r²SCAN run on Ga3Hf10Sb3 [P-62m, no. 189] finished: average volume of hafnium atoms by Bader partitioning = 17.5 Å^3, average volume of gallium atoms by Bader partitioning = 22.9 Å^3, average volume of antimony atoms by Bader partitioning = 27.8 Å^3